Calculated properties

According to DFT-r2SCAN, Ni2ZnP [Pnma] has an unscreened plasma energy of the conduction electrons of 3.13 eV, a minimum principal-axis bare plasma energy ħω_p,min of 2.82 eV, a lowest bulk plasmon energy of 19.92 eV, a solar energy absorption of an opaque layer of 47 %, a visible transmittance T_vis at a film thickness of 10 nm of 29 % and a spectral width of the hyperbolic regime of 0.00 eV.
At the DFT-r2SCAN level, MgIn4SnS8 [R3m] shows an unscreened plasma energy of the conduction electrons of 1.54 eV, a minimum principal-axis bare plasma energy ħω_p,min of 1.46 eV, a lowest bulk plasmon energy of 16.25 eV, a threshold photon energy ħω_ib for interband absorption of 0.50 eV, a solar energy absorption of an opaque layer of 79 % and a visible transmittance T_vis at a film thickness of 10 nm of 80 %.